Within r2SCAN+rVV10, NbAs(001) on a Mo2C(111) substrate is found to have a shortest distance across of 2.19 Å. Within r²SCAN, NiPd3Si4 [P21/m] (remark: metallic, and in good metals electrons carry most of the heat) is found to have an electronic thermal conductivity by Wiedemann Franz at 300 K of 44 W/(m K), a bulk over shear modulus of 2.39, a longitudinal sound speed of 6.01 km/s, a transverse sound speed of 3.11 km/s, a mean sound speed of 3.49 km/s, a Debye temperature of 430 K and a minimum lattice thermal conductivity of 1.2 W/(m K). Within r²SCAN, Mg3Ru3Ga2B [P-62m] is found to have a calculated band gap of 0.00 eV. VW2Mn5B2 [P4/mbm] was studied in r²SCAN, where its electrons per atom (filled shells, V 3d) equals 3.9, its band centre from the Fermi level (filled shells, V 3d) equals -2.50 eV, its electrons per atom (filled shells, W 5d) equals 4.9, its band centre from the Fermi level (filled shells, W 5d) equals -3.35 eV, its electrons per atom (filled shells, Mn 3d) equals 5.9 and its band centre from the Fermi level (filled shells, Mn 3d) equals -2.41 eV. LiNpHfS4 [Imma] was studied in r²SCAN, where its net magnetic moment equals 0.57 μB per atom. a (51-1)-oriented V8Cr2Ir surface [C2/m] (V8Cr2Ir termination above V8Cr2Ir) was studied in r²SCAN, where its outer atoms move out from slab middle (V) equals -0.04 Å, its outer atoms move out from slab middle (Cr) equals -0.13 Å and its outer atoms move out from slab middle (Ir) equals -0.12 Å. NbMn3Pt12 [P4/mmm] was studied in r²SCAN, where its states at the Fermi level equals 0.64 per eV per atom. Within r2SCAN+rVV10, Cd(H2PO3)2·H2O [P-1] is found to have an electrons per atom (filled shells, O 2p) of 5.1 and a band centre from the valence band top (filled shells, O 2p) of -2.70 eV. A random alloy of Ni0.125Mg0.875WO4 [P2/c] was studied in r2SCAN+U, where its formation energy equals -2.52 eV per atom. Within HSE, WFeIr2 [P4/mmm] (at the lattice parameters of NbFeIr2) is found to have a density of states within about 0.2 eV of the Fermi level of 0.404 states/eV per atom, a spin polarisation near the Fermi level of -30.93 % and a largest spin moment on one atom of 3.307 μB. Within HSE06 + spin-orbit coupling, the In0.375Ga0.625As0.375P0.625–GaAs0.8125P0.0625Sb0.125 heterointerface on a (110) GaAs substrate is found to have an electron barrier from the first layer into the second of -0.034 eV, a hole barrier from the first layer into the second of -0.417 eV, a calculated first layer's gap of 1.579 eV and a calculated second layer's gap of 1.129 eV. Within HSE, a random alloy of In4.5Ga2.5Te10 [R32] is found to have a calculated band gap of 1.75 eV. Within GFN1-xTB (tight binding), Cu2CdI4 [Fmm2] is found to have a volume of 33.4 Å³ per atom. Cr23C6-type Co23B6 (absolute temperature 600 K) was studied in r²SCAN, where its median free path (heat carriers) equals 14 nm, its median speed (heat carriers) equals 3.0 km/s and its median lifetime (heat carriers) equals 4.8 ps. Within r²SCAN, Y3RuAl3Sn2 [P-62m] is found to have an interband ε2 (3 eV) of 20 and an interband ε2 (5 eV) of 9.1. Within DFT-LDA, Ru2RhAl3 [Cmmm] (at the lattice parameters of Ru2NiAl3) is found to have a calculated band gap of 0.00 eV. Mg5Au3In [P63/mcm] was studied in r²SCAN, where its absorption of a small sphere in water (400 to 700 nm) equals 12 μm²/μm³ and its absorption of a small sphere in water (700 to 1350 nm) equals 2.0 μm²/μm³. Sr3Fe2ScO9 [P-3m1] was studied in r2SCAN+U, where its magnetisation equals 0.46 T and its spin polarisation at Fermi level equals 63 %. Pb2Bi2Te5 [P-3m1] was studied in r2SCAN+rVV10, where its interband ε2 (3 eV) equals 16 and its interband ε2 (5 eV) equals 4.5. Within revPBE, tongbaite (Cr3C2) is found to have an elastic constant C33 of 476 GPa, an elastic constant C44 of 228 GPa and an elastic constant C66 of 233 GPa. a (001)-oriented Ti3C2O surface [C2/m] (a half-occupied layer of CO2 termination above 3 Ti) was studied in r²SCAN, where its outer atoms move out from slab middle (O) equals -0.24 Å and its outer atoms move out from slab middle (C) equals -0.20 Å. Within r²SCAN, Ca4Se2BrCl3 [Cm] is found to have a lowest optical phonon at the zone centre (negative if imaginary) of 72.78 cm⁻¹, a mean electronic relative permittivity of 3.386 and a long-wavelength refractive index (mean over directions) of 1.840. Within r²SCAN, Cs2Rb2RhO4 [C2/m] is found to have a hole mass (along b) of 11 m_e and a hole mass (at 12° from [101]) of 22 m_e. V2FePtN [P4/mmm] was studied in r²SCAN, where its mean Bader basin volume (V) equals 9.2 Å³, its mean Bader basin volume (Fe) equals 10.1 Å³, its mean Bader basin volume (Pt) equals 22.1 Å³ and its mean Bader basin volume (N) equals 9.1 Å³.